DFT results

rhombohedral Li₃Ni₄MnO₈ in R3̄m; r²SCAN (remark: the magnetic order is undecided); net moment per formula unit: 0.11 μB